Simulation summary

| Compound | Space group | Method | Remark | Result |
|---|---|---|---|---|
| Rb₂AuI | Fm3̄m | rSCAN | - | volume of the conventional unit cell 629.8 Å³; number of formula units Z 4; volume per atom 39.36 Å³ |
| Sc2AsTe | R3m | r2SCAN+SOC | - | volume of the conventional unit cell (hexagonal axes) 276.0 Å³; number of formula units Z 3; volume per atom 23.00 Å³ |
| Pd₃Cu₂ | R3̄m | HSE06 | - | volume of the conventional unit cell (hexagonal axes) 208.5 Å³; number of atoms in the cell 15 |
| Sr2SSe | R-3m | r2SCAN-L | - | volume of the conventional unit cell (hexagonal axes) 347.0 Å³; number of atoms in the cell 12; volume per atom 28.92 Å³ |
| MgZn₇O₈ | Fm3̄m | PBEsol | - | volume of the conventional unit cell 618.4 Å³; number of atoms in the cell 64 |
| Mg₂Ag₃PdAl₄ | P1 | PET-MAD-S 1.6 (machine-learned potential) | doubtful | volume of the conventional unit cell 170.6 Å³; number of formula units Z 1 |
| Sr3Ir2O7 | C2/c | r2SCAN | - | volume of the conventional unit cell (48 atoms) 635.5 Å³ |
| Ag₃AuSn₄Sb₄ | P4̄3m | optB88-vdW | - | volume of the conventional unit cell (Z = 1) 329.0 Å³; volume per atom 27.42 Å³ |